With PBEsol, harmonic, we obtain for ScHf2Sn in Cmcm, #63 (element: Sc) a PBEsol frequency of the lowest zone-center optical mode (imaginary given as negative) of 66 1/cm, a highest zone-centre vibrational frequency in PBEsol neglecting LO–TO splitting of 198 1/cm, a lowest phonon frequency at cell-doubling q-points (PBEsol, negative if imaginary) of 24 1/cm, a most negative phonon frequency (PBEsol, 0 if no imaginary modes) of 0 1/cm, an upper edge of the PBEsol phonon spectrum of 205 1/cm and an average phonon wavenumber in GGA-PBEsol of 130 1/cm.